Computed values

[r²SCAN] IrCuGa2 in Fm-3m: unit-cell volume = 218.6 Å³, number of formula units Z = 4
[rev-vdW-DF2] monoclinic InSe: unit cell volume (8 atoms) = 213.7 Å³, volume per atom = 26.71 Å³
[r²SCAN] CsRbAg2Br6 in I-4m2 (remark: doubtful: the cells may differ in a second way, such as a distortion that only some of them made, so their differences needn't come from the stated change): unit cell volume = 636.2 Å³, number of formula units Z = 2
[PET-MAD-S 1.6+D3(BJ) (machine-learned potential)] YInAl2N4 in Pmm2: unit-cell volume = 86.91 Å³, number of atoms in the cell = 8